Computed values

monoclinic In7As3Sb4 [No. 12], Hg dopant on an In site (next to 1 As and 5 Sb), substituted fraction x = 1/21 by optB86b-vdW → N(E) within ~0.4 eV of EF 0.533 states/eV per atom
triclinic K5Ti2F12 [No. 1] by HSE06 → max. abs. magnetic moment per Ti atom (within atomic spheres) 0.71 μ_B
tetragonal HfNb2N [No. 129] by HSE12s → frequency of the lowest Γ-point optical mode (negative values denote imaginary frequencies) 75.71 cm-1
monoclinic BaIr4S8 [No. 12], n-type carriers by r2SCAN+SOC (remark: The undoped crystal's own electrons and holes change the coefficient by 10 μV/K or more up to 10¹⁹ per cm³ at 900 K, and the second set's often at heavier doping and lower temperature too. Those values hang on the gap, and on giving electrons and holes the same relaxation time. r2SCAN usually makes a gap too narrow. HSE06 gives these bands a gap of 1.61 eV) → S at carrier concentration 1e+18 cm⁻³ and T = 300 K -615 uV/K, S at carrier concentration 1e+19 cm⁻³ and T = 300 K -417 uV/K, S at carrier concentration 1e+20 cm⁻³ and T = 300 K -223 uV/K, S at carrier concentration 1e+21 cm⁻³ and T = 300 K -81 uV/K